DFT results

When HgZnTe2 (R3m) is calculated with r2SCAN0, the cell volume (hexagonal axes) is 756.1 Å³ and the number of atoms in the cell is 24.